formula; space group; functional; result
Tb2Co3Si5; Ibam, no. 72; DFT (r2SCAN); conventional cell volume (Z = 4) 588.4 Å³
Ba3Pb5O8; I4mm, no. 107; r2SCAN+D3(BJ); "conventional cell volume 626.2 Å³; number of atoms in the cell 32; volume per atom 19.57 Å³"